Simulation summary

crystal, space group, method, remark, result
Cd3STe2, No. 156, r²SCAN, -, volume of the unit cell (6 atoms) 190.6 Å³
Cu6S4Se4SnW, No. 44, HSE, -, volume of the unit cell 692.2 Å³; number of formula units Z 2
TiBi, P63/mmc, PET-OMat-S (machine-learned potential), -, volume of the unit cell (4 atoms) 97.15 Å³
AgPd, No. 227, MACE-MPA-0 (machine-learned potential), -, volume of the unit cell 527.8 Å³; number of atoms in the cell 32
InMgNiRh, No. 216, rSCAN, -, volume of the unit cell 240.2 Å³; number of atoms in the cell 16
NiCu, Pmmn, HSE, doubtful, volume of the unit cell (Z = 2) 47.20 Å³
S2Se2SnW, No. 164, r2SCAN+rVV10, -, volume of the unit cell 131.8 Å³; number of atoms in the cell 6
As2HfSr, No. 160, r2SCAN+rVV10, -, "volume of the unit cell (hexagonal axes, Z = 3) 295.6 Å³; volume per atom 24.63 Å³"
Tl2ClBr, Amm2, GGA-PBEsol, -, volume of the unit cell 245.1 Å³; number of formula units Z 2
O3Sn2Sr3Te3, No. 160, r²SCAN, -, "volume of the unit cell (hexagonal axes, 33 atoms) 863.6 Å³"
fluorite-type AuGa2, -, PET-MAD-S 1.6 (machine-learned potential), -, volume of the unit cell (12 atoms) 226.1 Å³
CdPb2S2Se, No. 8, SevenNet-l3i5 (machine-learned potential), -, volume of the unit cell 328.4 Å³; number of formula units Z 2
Ga12MgY4, No. 229, r²SCAN, -, volume of the unit cell (Z = 2) 659.9 Å³; volume per atom 19.41 Å³
Ba7NiO48Ta16, No. 8, GGA-PBEsol, -, volume of the unit cell (144 atoms) 2184 Å³; volume per atom 15.17 Å³
AlCo4Zr, No. 216, r²SCAN, -, volume of the unit cell 312.5 Å³; number of atoms in the cell 24
antifluorite CMg2, -, AFQMC, -, volume of the unit cell 160.4 Å³; number of atoms in the cell 12
In2SSe, No. 187, PBE+D3(BJ), -, volume of the unit cell 221.6 Å³; number of formula units Z 2
BeGaAlO4, Imma, r²SCAN, -, volume of the unit cell (Z = 4) 239.7 Å³
LaNbO4, No. 36, HSE, -, volume of the unit cell (Z = 4) 326.7 Å³
AgBiP2Se6, No. 148, OFR2, -, volume of the unit cell (hexagonal axes) 1533 Å³; number of formula units Z 6
F2O2W, No. 26, HSE06+D3, -, volume of the unit cell 188.8 Å³; number of atoms in the cell 10
In11Nd5Ni6, No. 65, r²SCAN, -, volume of the unit cell 934.6 Å³; number of atoms in the cell 44
AgAu5Sb4Sn4, No. 2, PET-MAD-S 1.6 (machine-learned potential), -, volume of the unit cell 343.2 Å³; number of formula units Z 1; volume per atom 24.51 Å³
rock-salt YP, Fm-3m, r²SCAN, -, volume of the unit cell (8 atoms) 183.5 Å³; volume per atom 22.94 Å³